[DFT-r2SCAN] ScFe2Ga (space group Pmma, orthorhombic): colour CIELAB (L*) = 78, colour CIELAB (a*) = -1, colour CIELAB (b*) = 2, colour CIELAB (C*) = 2